First-principles data

Calculations on TaRhPdAg [Pmmm, orthorhombic] with r2SCAN yield a unit cell volume of 62.26 Å³ and a number of formula units Z of 1.
Calculations on Cu₂InGaO₄ [P3̄m1, trigonal] with PBE yield a conventional cell volume of 102.4 Å³ and a number of atoms in the cell of 8.
With r2SCAN+U, we obtain for FrBa2Ni2F9 [R3m] a cell volume (hexagonal axes) of 642.6 Å³ and a number of atoms in the cell of 42.
With LDA, we obtain for Ta₂GeP [Pc, monoclinic] a volume of the unit cell of 128.6 Å³, a number of atoms in the cell of 8 and a volume per atom of 16.07 Å³.
With PBEsol, we obtain for SiC (silicon carbide) [P6̄m2, hexagonal] a conventional cell volume (Z = 1) of 17.90 Å³.
Calculations on CuAlH4 [Cmmm] with PBE yield a conventional cell volume of 100.1 Å³ and a number of atoms in the cell of 12.
Calculations on Cd₂SbPS₆ [Cm, monoclinic] with PET-MAD-S 1.6+D3(BJ) (machine-learned potential) yield a unit cell volume of 462.3 Å³ and a number of atoms in the cell of 20.
Calculations on MnS [R-3m] with PBE yield a unit cell volume (hexagonal axes) of 101.3 Å³, a number of atoms in the cell of 6 and a volume per atom of 16.88 Å³.
Calculations on In₄TeSe₂S [P3m1, trigonal] with PBE+D3(BJ) yield a unit-cell volume of 239.0 Å³ and a number of formula units Z of 1.
With LDA, we obtain for Cu₂ZnGa₂Se₂S₃ [Cm, monoclinic] a volume of the unit cell of 384.7 Å³ and a number of atoms in the cell of 20.
With r2SCAN, we obtain for Sc₃CO₂ [C2/m, monoclinic] a cell volume V (Z = 6) of 417.2 Å³ and a volume per atom of 11.59 Å³.
Calculations on Li₃YSe₃ [R3̄, rhombohedral] with r2SCAN yield a cell volume V (hexagonal axes) of 929.0 Å³, a number of atoms in the cell of 42 and a volume per atom of 22.12 Å³.
Calculations on C₃H₉ClSi [P2₁/m, monoclinic] with PET-OMAD-S+D3(BJ) (machine-learned potential) yield a unit cell volume of 286.4 Å³, a number of atoms in the cell of 28 and a volume per atom of 10.23 Å³.
With SevenNet-0 (machine-learned potential), we obtain for rock salt cesium fluoride a volume of the unit cell (8 atoms) of 229.2 Å³ and a volume per atom of 28.65 Å³.
With PET-OMAD-S (machine-learned potential), we obtain for NaLiSiH₆ [F4̄3m, cubic] a cell volume V of 346.5 Å³ and a number of atoms in the cell of 36.
Calculations on In₂Ga₂AsP₃ [Pmm2, orthorhombic] with HSE06 yield a conventional cell volume of 188.7 Å³ and a number of formula units Z of 1.
Calculations on AlPN₂ [P6̄m2, hexagonal] with vdW-DF-cx yield a unit-cell volume of 49.87 Å³ and a number of formula units Z of 1.
With r2SCAN, we obtain for YPdAuSi2 [I-4m2] a unit cell volume (Z = 2) of 175.8 Å³.
Calculations on sinoite (disilicon dinitride oxide) with SevenNet-0 (machine-learned potential) yield a volume of the unit cell (20 atoms) of 243.6 Å³.
With PBEsol, we obtain for Al₃In₂GaP₄As₂ [Cm, monoclinic] a volume of the conventional unit cell of 546.9 Å³ and a number of formula units Z of 2.
With r2SCAN+D4, we obtain for cubic calcium zirconate a cell volume V of 69.20 Å³, a number of formula units Z of 1 and a volume per atom of 13.84 Å³.
Calculations on Cs₃RbPd₂H₈ [P4̄, tetragonal] with PBEsol yield a cell volume V of 315.2 Å³ and a number of atoms in the cell of 14.
Calculations on ScTiZn [P4/nmm, tetragonal] with r2SCAN yield a cell volume V (Z = 2) of 109.6 Å³.
With r2SCAN+rVV10, we obtain for LaNdCl₆ [P6̄, hexagonal] a volume of the conventional unit cell of 205.9 Å³ and a number of atoms in the cell of 8.